r²SCAN predicts that Y3InS6 (Pnnm) has an average self-force constant of Y of 121 N/m, an average self-force constant of In of 136 N/m and an average self-force constant of S of 113 N/m.

r²SCAN+rVV10 gives InSbTe3 (P21/m) a monolayer electron affinity of 5.06 eV, a layer thickness between outermost atomic planes of 7.24 Å, an interlayer spacing in the crystal of 10.37 Å and a minimum interatomic separation between neighbouring layers of 4.00 Å.